At the rVV10 level, scandium tribromide (ScBr<sub>3</sub>) (No. 148) shows a unit cell volume (hexagonal axes) of 722.6 Å³ and a number of atoms in the cell of 24.

At the OFR2 level, Ni<sub>2</sub>AuSn<sub>2</sub> (No. 156) shows a conventional cell volume (5 atoms) of 83.47 Å³.

According to r2SCAN, RaIr<sub>2</sub>O<sub>6</sub> (No. 162) has a unit cell volume of 140.8 Å³, a number of atoms in the cell of 9 and a volume per atom of 15.65 Å³.

According to r2SCAN, gallium(III) oxide (Ga<sub>2</sub>O<sub>3</sub>) (No. 9) has a unit cell volume of 412.4 Å³, a number of formula units Z of 8 and a volume per atom of 10.31 Å³.

According to r2SCAN, Cs5CuSbAs (R3m) has a unit cell volume (hexagonal axes) of 1007 Å³ and a number of formula units Z of 3.

According to LDA, ordered Ta<sub>0.25</sub>Nb<sub>0.75</sub>S<sub>2</sub> (No. 10) has a unit-cell volume of 219.5 Å³ and a number of atoms in the cell of 12.

At the CHGNet 0.3.0 (machine-learned potential) level, In2AlN3 (Immm) shows a conventional cell volume of 138.7 Å³ and a number of atoms in the cell of 12.

At the r2SCAN+U level, Tl<sub>2</sub>CdFeF<sub>6</sub> (No. 71) shows a cell volume of 316.0 Å³ and a number of atoms in the cell of 20.